compound	space group	system	theory	result
intermetallic Y3PdHg2	P-3m1	-	r²SCAN	average DOS within approximately ±0.2 eV of the Fermi level 0.487 states/eV per atom
vanadium phosphide VP	P-6m2	-	r²SCAN+rVV10	out-of-plane (c-axis) ρλ product 23.71 10⁻¹⁶ Ω m²
MnGa2I2Br6	C2/m	-	r²SCAN+U+rVV10	energy above the ground-state hull 15 meV per atom; density 4.16 g/cm^3; heat of formation with spin-orbit effects included -0.897 eV/atom
zirconium oxide Zr3O	P6322	(11-20) facet, 11.2-Å-thick slab	HSE06	calculated energy gap 0.00 eV
Sr4SiP4	P42/nmc	-	r²SCAN+rVV10	me* (DOS) 1.1 m_0; conduction-band effective DOS at 300 K 3e+19 cm⁻³; energy of the next conduction band above the lowest one 0.41 eV; hole effective mass 1.2 m_0; DOS effective mass m*_DOS (holes) 2.8 m_0; valence-band effective DOS at 300 K 1.2e+20 cm⁻³
strontium gold zinc germanide Sr2Au4Zn3Ge	P-4m2	-	r²SCAN	CIELAB lightness L* 88; CIE a* 0.00; CIELAB b* (+ yellow, − blue) 1; C* (CIELAB color) 1
Ni6Si2P	P-62m	-	r²SCAN	electric field gradient Vzz at Si 3.10 ×10²¹ V/m²; electric field gradient asymmetry η at the silicon nucleus 0.00; electric field gradient Vzz at P -1.74 ×10²¹ V/m²; electric field gradient asymmetry η at the phosphorus nucleus 0.00
actinium cobalt plutonium oxide Ac2CoPuO8	P-1	-	r²SCAN+U	magnitude of ms(Co) with SOC 1.73 μB; magnitude of ms(Pu) with SOC 0.93 μB; total spin moment M_spin with spin–orbit coupling (SOC) 2.94 μB per formula unit
Ba2ScAsO6	Fm-3m	at a temperature of 300 K	r²SCAN	phonon thermal conductivity 10 W/m·K; phonon thermal conductivity of the isotopically pure crystal 10 W/m·K; phonon thermal conductivity for a grain size of 100 nm 5.8 W/m·K; lattice thermal diffusivity 3.9 mm²/s; isochoric volumetric heat capacity 2.59 MJ/(m³ K); heat-capacity-weighted anharmonic phonon linewidth as a percentage of frequency 1.7
In2IrO6	Pnnm	-	r²SCAN	average vibrational frequency of the indium atoms 163 1/cm; average vibrational frequency of the iridium atoms 195 1/cm; average vibrational frequency of the oxygen atoms 444 1/cm
strontium zinc bismuth phosphide Sr2ZnBiP	P21/m	-	r²SCAN+rVV10	average electron effective mass 0.64 m_0
zinc scandium aluminum oxide Zn3ScAlO6	R3m	at a temperature of 300 K	r²SCAN	cutoff frequency for 50% of the phonon heat transport 80 1/cm; cutoff frequency for 90% of the phonon heat transport 248 1/cm
GaBPAs	R3m	-	r²SCAN	wavenumber of the lowest-lying optical phonon at the Brillouin zone centre (negative if imaginary) 107.6 1/cm
strontium boride SrB6	Pm-3m	with the lattice vectors of CaB6	PET-OMat-S (machine-learned potential)	G_Hill 122.8 GPa; Hill Young's modulus EH 292.5 GPa; single-crystal elastic constant C11 451.7 GPa; single-crystal elastic constant C12 10.73 GPa; single-crystal elastic constant C44 81.22 GPa; ν (Hill average) 0.191
Na2NiV2O4F6·2H2O	P21/c	-	r²SCAN+U	bulk elastic modulus 50 GPa
Ga4Te3Se	P63/mmc	(0001) facet	r²SCAN+rVV10	surface ionisation energy 5.24 eV